{"formula": "SnGeC₁₄", "sg": "P4̄m2", "xc": "MACE-MPA-0 (machine-learned potential)", "volume of the conventional unit cell [Å³]": 118.2, "number of formula units Z": 1}